With r²SCAN+rVV10, we obtain for a neutral Hf vacancy defect in Hf2MgC (P63/mmc, No. 194) (32-atom simulation cell, with respect to the elemental phases) (remark: doubtful: it includes the strain energy of another functional's geometry) a defect formation energy of 4.61 eV.
Calculations on a neutral O vacancy defect in PdCaSrO3 (C2/m, No. 12) (4i site at (0.0, 0, 0.28), O-rich conditions) with r²SCAN yield a defect formation energy of 2.91 eV.